We ran hybrid DFT (HSE06) on nitrogen replacing sulfur in cubic Zn3CdS4 (No. 215) and found that its charge-state transition level (0/2+) referenced to the VBM is 0.16 eV, its charge-state transition level (0/2+) under the CBM is 2.78 eV, its charge-state transition level (1-/0) referenced to the VBM is 0.51 eV and its charge-state transition level (1-/0) under the CBM is 2.43 eV.
When hexagonal CuNiSr2Sb2 (No. 187) is calculated with hybrid DFT (HSE06) (remark: doubtful), the D(E) averaged from about 0.4 eV below to about 0.4 eV above EF is 0.260 states/eV per atom.
When orthorhombic Ni4PdPtFe2 (No. 25) is calculated with MACE-MPA-0 (machine-learned potential) (remark: without LO-TO splitting), the highest Γ-point phonon frequency is 247 cm-1.
When monoclinic ReCrRbO6 (No. 5) is calculated with r2SCAN+U, the chromium site moment is 1.69 μ_B and the rhenium site moment is 0.07 μ_B.
We ran hybrid DFT (HSE06) on monoclinic C12H10Br2FeN2O6 (No. 14) and found that its calculated monolayer band gap is 2.26 eV.
We ran DFT (r2SCAN) on the (110) surface plane of rock salt tin arsenide (terminated by SnAs over SnAs) and found that its work function Φ is 4.6 eV.
When triclinic C4H4Cl2 (No. 2) (at 3 gigapascals) is calculated with evGW@r2SCAN, the calculated energy band gap is 5.2 eV.
When La6Ge2PTe3 (C2/m) is calculated with r2SCAN+rVV10, the imaginary dielectric function ε2 (interband only) at 3 eV is 9.0 and the imaginary dielectric function ε2 (interband only) at 5 eV is 8.9.
When monoclinic Sn3Ir2La4Ge2 (No. 12) is calculated with DFT (r2SCAN) (remark: metallic, and in good metals electrons carry most of the heat), the B/G is 2.57, the P-wave velocity VP is 3.65 km s⁻¹, the sound velocity vT (shear mode) is 1.85 km s⁻¹, the mean sound speed is 2.07 km s⁻¹, the θ_Debye is 209 K and the κ_min is 0.47 W/m·K.
When trigonal Cu3O (No. 162) is calculated with DFT (r2SCAN), the min. optical phonon freq. at Γ (imag. as negative) is 110.1 cm-1.
We ran DFT (r2SCAN) on cubic Mg2Y (No. 227) and found that its L* (CIELAB colour) is 75, its color coordinate a* is -2, its CIE b* is -4 and its chroma C* is 4.
We ran DFT (r2SCAN) on monoclinic Au5Pt3 (No. 10) and found that its V/N is 17 Å^3/atom.
When tetragonal TlFr4F5 (No. 79) is calculated with DFT (r2SCAN), the DOS effective mass md* of the conduction band is 2.7 mₑ, the Nc at 300 K is 1.1e+20 cm⁻³, the energy of the next conduction band above the lowest one is 0.48 eV, the effective mass of a hole (m*h) is 3.7 mₑ, the hole density-of-states effective mass is 7.3 mₑ and the effective density of states at the valence band edge at 300 K is 4.9e+20 cm⁻³.
When Mn3Ni12Cu (P4/mmm) is calculated with DFT (r2SCAN), the V/N is 11 Å^3/atom.
We ran r2SCAN+rVV10 on La6OsCl10 (P-1) and found that its shear modulus is 14.7 GPa, its elastic modulus (E) is 37.3 GPa, its lateral contraction ratio ν is 0.26, its calculated density is 4.59 g/cc, its modulus of hydrostatic compression is 25.8 GPa and its universal anisotropy index A^U is 0.82.
We ran DFT (r2SCAN) on tetragonal Zn4PdRh2 (No. 139) and found that its shear modulus is 71.1 GPa, its elastic modulus (E) is 185 GPa, its lateral contraction ratio ν is 0.30, its calculated density is 9.16 g/cc, its modulus of hydrostatic compression is 154 GPa and its universal anisotropy index A^U is 0.46.
We ran r2SCAN+rVV10 on monoclinic SnCd2Cs2Te4 (No. 12) and found that its hole mass along the b-axis is 0.43 mₑ, its mh at 8° to [001] is 0.99 mₑ and its hole mass 8° off the bc-plane normal is 5.5 mₑ.
When monoclinic Zr4Ag2K3F23 (No. 14) is calculated with DFT (r2SCAN), the θCW is 0.35 K.
We ran phonons alone in r2SCAN, at 300 K on rhombohedral Dy4Se3 (No. 166) and found that its r2SCAN electron mean free path at 300 K is 5.0 nm.
When TaWCoNiB2 (Pmn21) is calculated with DFT (r2SCAN), the V/N is 10 Å^3/atom.
We ran DFT (r2SCAN) on monoclinic PtRh2Ta2 (No. 12) and found that its ρ × λ (worst axis) is 15.4 ×10⁻¹⁶ Ω m².
We ran DFT (LDA) on tetragonal InAlAu4Sc6 (No. 139) and found that its calculated energy band gap is 0.0 eV.
When P on Al's site in amorphous AlN is calculated with hybrid DFT (HSE06) (remark: this method failed its lab check in oxides; a learned potential made the glass; the carrier often lies away from the defect), the σ[ε(0/-1)] over sites, level referenced to the VBM is 0.49 eV.
We ran the study of adsorption in HSE06+D4 (starting from r2SCAN's structures) on the (130) surface of Ti3SiN (Cmcm) and found that its E_ads(H) from HSE06+D4 is -1.61 eV.